Computed values

Q: What does perturbation theory (r²SCAN) give for Ga2SiTe (I-42d)?
A: The electronic permittivity, as AMSET was given it is 12.3.

Task: estimate the perturbation theory (r²SCAN) result for Ca6PbN2Se (Fm-3m) (temperature: 600, bands: hse06, carriers: holes, doping: 19).
Answer: electronic permittivity, as AMSET was given it 10.0